{"compound": "rhombohedral WV₃Zr₂", "space_group": "No. 166", "method": "DFT (r2SCAN)", "unsigned quadrupole coupling constant (QCC) of V [MHz]": 2.21, "highest V NQR frequency [MHz]": 0.453, "electric field gradient Vzz at W [×10²¹ V/m²]": 25.1, "asymmetry parameter of the electric field gradient at W": 0.04}
{"compound": "ZrS₂ (0001) on top of Rb₂CaH₄ (001)", "method": "r²SCAN+rVV10", "work per unit area to separate the interface into two free surfaces [J/m^2]": 0.27, "shortest interatomic distance across the interface [Å]": 3.47, "interface dipole (ID) [eV]": 1.28}
{"compound": "cubic InNi₄Tm", "space_group": "No. 216", "method": "DFT (r2SCAN)", "real permittivity ε′ at 633 nm": -6.8, "imaginary dielectric function ε2(633 nm)": 12}
{"compound": "triclinic Gd₁₀C₄Cl₁₇", "space_group": "No. 2", "method": "hybrid DFT (HSE06)", "calculated minimum vertical gap between the valence and conduction bands [eV]": 1.40}